Computed values

## Au₄GeBi (No. 216)
DFT (r2SCAN) results
ε′(633 nm): -0.17
imaginary part of the dielectric constant at a wavelength of 633 nm: 21